{"compound": "cubic Al2 La1 Lu1 O6", "space_group": "Fm-3m, cubic", "method": "PET-OMat-S (machine-learned potential)", "unit-cell volume (Z = 4) [Å³]": 421.0, "volume per atom [Å³]": 10.52}
{"compound": "tetragonal Al1 Mn1 O6 Y2", "space_group": "P4/mmm, tetragonal", "method": "PET-OMat-S (machine-learned potential)", "unit-cell volume (Z = 1) [Å³]": 108.4}
{"compound": "L12 YPd3", "space_group": "Pm-3m", "method": "TM", "volume of the unit cell (4 atoms) [Å³]": 67.83}
{"compound": "Ba2LuSbO6", "space_group": "Fm-3m", "method": "r²SCAN", "volume of the conventional unit cell [Å³]": 585.3, "number of formula units Z": 4}
{"compound": "rhombohedral Ra1 S1 Sr1 Te1", "space_group": "R3m, rhombohedral", "method": "PET-MAD-S 1.6+D3(BJ) (machine-learned potential)", "unit cell volume (hexagonal axes, Z = 3) [Å³]": 430.8}
{"compound": "tetragonal iridium monoboride", "space_group": "P4/nmm, tetragonal", "method": "r²SCAN", "cell volume V (Z = 2) [Å³]": 42.73, "volume per atom [Å³]": 10.68}
{"compound": "cubic In1 O6 Pb2 Sr1", "space_group": "Fm-3m, cubic", "method": "revPBE", "unit-cell volume (Z = 4) [Å³]": 709.2}
{"compound": "tetragonal Sb1 Sn2 Te1 Zr2", "space_group": "P4/nmm, tetragonal", "method": "r2SCAN+rVV10", "conventional cell volume [Å³]": 287.5, "number of atoms in the cell": 12}